AcZrRuO6 (space group P312) by DFT (r2SCAN) -> electron density of states mass 6.6 m_e, effective density of conduction states at 300 K 4.2e+20 per cm³, distance to the next conduction band of its spin 0.12 eV, hole mass 10 m_e, hole density of states mass 13 m_e, effective density of valence states at 300 K 1.1e+21 per cm³
Ir2Si/AlAs(110) interface by DFT (r2SCAN) -> interface energy 1.15 J/m²
Li3As11 (space group Cm) by DFT (r2SCAN) -> volume 24.9 Å³ per atom
MnSbTe2I (space group C2/m) by r2SCAN+rVV10 -> hole mass (along b) 0.69 m_e, hole mass (at 8° from [101]) 1.3 m_e, hole mass (at 23° from [10−1]) 2.9 m_e
C12H11N5O6S (space group P-1) by r2SCAN + spin-orbit coupling -> valence spin splitting 0.00 meV, valence spin splitting coefficient α 0.00 eV Å, conduction spin splitting 0.00 meV, conduction spin splitting coefficient α 0.00 eV Å
AgHfGe2O7 (space group C2) by DFT (r2SCAN) -> electron mass (at 3° from a) 4.9 m_e, electron mass (at 3° from the normal to the ab plane) 16 m_e, electron mass (along b) 16 m_e
Ba4Rh3ZrO12 (space group R-3m) by DFT (r2SCAN) -> electrons per atom (filled shells, Ba 5p) 5.9, band centre from the Fermi level (filled shells, Ba 5p) -11.59 eV, electrons per atom (filled shells, Rh 4d) 7.0, band centre from the Fermi level (filled shells, Rh 4d) -3.74 eV, electrons per atom (filled shells, Zr 4d) 1.9, band centre from the Fermi level (filled shells, Zr 4d) -3.95 eV
LaMg2InGe (space group I4mm) by DFT (r2SCAN) -> shear modulus 32.5 GPa, Young's modulus 81.8 GPa, Poisson ratio 0.26, density 5.10 g/cm³, hydrostatic bulk modulus 56.8 GPa, universal anisotropy index 0.25
GaSb (gallium(III) antimonide), gallium-on-antimony antisite paired with an antimony monovacancy by hybrid DFT (HSE06) (remark: Ga_Sb–v_Sb(-3) can rearrange into a lower defect; the host may rearrange around Ga_Sb–v_Sb(-3); Ga_Sb–v_Sb can rearrange into a lower defect; shallow levels aren't counted) -> lowest stable charge -3 e
Mg2CdZn2Te5 (space group I-4m2) by r2SCAN and r2SCAN+rVV10 (remark: signs depend on the cell's orientation) -> electrons' part of the Pockels coefficient (r13) 2.97 pm/V, electrons' part of the Pockels coefficient (r51) 3.06 pm/V
(0001) Pd2Te3 surface (space group P-3m1), top layer Te, then Pd and Te by r2SCAN+rVV10 -> work function 4.89 eV
RaAlSi4O3N5 (space group Cmc21) by DFT (r2SCAN) -> mean Bader charge (Ra) 1.66 e, mean Bader charge (Al) 2.55 e, mean Bader charge (Si) 3.22 e, mean Bader charge (O) -1.70 e, mean Bader charge (N) -2.40 e
Ba5Rh3 (space group P63/mcm) by DFT (r2SCAN) -> reflectance (450 nm) 50 %, reflectance (550 nm) 50 %, reflectance (633 nm) 52 %, reflectance (650 nm) 53 %
AgSnSeF (space group P4/nmm) by DFT (r2SCAN) -> mean Bader charge (Ag) 0.26 e, mean Bader charge (Sn) 1.36 e, mean Bader charge (Se) -0.80 e, mean Bader charge (F) -0.83 e
LiDyTe2 (space group P-3m1) by r2SCAN+rVV10 -> hole mass (in the ab plane) 0.30 m_e, hole mass (along c) 2.1 m_e
CuV3O8 (space group Cm) by DFT (r2SCAN) -> mean Bader basin volume (Cu) 10.7 Å³, mean Bader basin volume (V) 7.3 Å³, mean Bader basin volume (O) 14.3 Å³
LaCrSeO6 (space group P-31c) by r2SCAN+U -> rms displacement along one axis at 298 K (La) 0.078 Å, rms displacement along one axis at 298 K (Cr) 0.065 Å, rms displacement along one axis at 298 K (Se) 0.060 Å, rms displacement along one axis at 298 K (O) 0.084 Å
Zr6FeHg5 (space group Immm) by DFT (LDA) -> density of states within about 0.4 eV of the Fermi level 0.808 states/eV per atom
MnRuIrAl (space group F-43m) by DFT (r2SCAN) -> net magnetic moment 0.00 μB per atom
ilmenite-type magnesium metasilicate by revPBE -> elastic constant C33 320 GPa, elastic constant C44 85.3 GPa, elastic constant C66 134 GPa [experiment: C33 = 382 GPa (ilmenite, single crystal), C44 = 106 GPa (ilmenite structure, 298 K), C66 = 152 GPa (ilmenite, single crystal)]
Cmc21 HfGeTe4(010) on Fm-3m SrO(100) by r2SCAN+rVV10 -> work of separation 0.26 J/m², shortest distance across 2.57 Å, interface dipole 1.06 eV
BaHfAu2Ga2 (space group P-6m2) by DFT (r2SCAN) -> elastic constant (C11) 175 GPa, elastic constant (C12) 83.1 GPa, elastic constant (C13) 32.9 GPa, elastic constant (C33) 119 GPa, elastic constant (C44) 27.6 GPa
InAs(110) [F-43m] on top of Ba3W2O9(01-12) [R-3c] by r2SCAN+rVV10 with HSE06 band edges -> valence offset (film less substrate) 3.32 eV, conduction offset (film less substrate) -1.31 eV
Sr3CoPtO6 (space group C2/c) by hybrid DFT (HSE06) -> electronic permittivity 4.19, refractive index 2.05, birefringence 0.141, reflectance below the gap 0.118, electronic polarisability 18.4 Å³ per formula unit
RhBr3 (space group C2/m), sheet, 2 layers by PET-MAD-S 1.6+D3(BJ) (machine-learned potential) -> cleavage energy 0.27 J/m²
Sc2VO4(AsO4) (space group I-4m2), (100) slab, top layer 2 O, then Sc2VO4As, from the bulk band edges by DFT (r2SCAN) -> surface ionization energy 8.24 eV
Cu2HgSnTeS3 (space group Cm) by DFT (r2SCAN) -> rms displacement at 298 K (Sn, a) 0.103 Å, rms displacement at 298 K (Sn, b) 0.107 Å, rms displacement at 298 K (Sn, c) 0.102 Å, rms displacement at 298 K (Te, a) 0.106 Å, rms displacement at 298 K (Te, b) 0.116 Å, rms displacement at 298 K (Te, c) 0.112 Å
MnSnN2 (space group I-42d) by DFT (LDA) (remark: not the ground state) -> net magnetic moment 1.23 μB per atom
CdZrN2 (space group I41/amd) by DFT (LDA) -> elastic Debye temperature 489.5 K
Mg(IO3)Cl (space group Cmce) by r2SCAN+rVV10 -> nearest neighbours (I–O) 1.83 Å, nearest neighbours (Mg–O) 2.07 Å, nearest neighbours (Mg–Cl) 2.49 Å
PNF2 (space group Cmc21), n-type carriers by HSE06 + spin-orbit coupling -> Seebeck coefficient at 900 K (doping 1e+18 per cm³) -677 μV/K, Seebeck coefficient at 900 K (doping 1e+19 per cm³) -480 μV/K, Seebeck coefficient at 900 K (doping 1e+20 per cm³) -300 μV/K, Seebeck coefficient at 900 K (doping 1e+21 per cm³) -166 μV/K
SrMgBr2 (space group R-3m) by hybrid DFT (HSE06) -> calculated band gap 1.16 eV